Calculated properties

At the r2SCAN level, La12ZrIn3 in P4/mmm shows a volume magnetization μ0M of 0.009 T and a DOS spin polarization at EF of 4 %.
According to r2SCAN, intermetallic VFe₄Pd₁₅ in P4/mmm has a volume magnetization μ0M of 0.78 T and a DOS spin polarization at EF of -17 %.